At the HSE06 hybrid DFT level, PuSr2Cl8 (C2/m, #12) shows a theoretical band gap of 2.4 eV.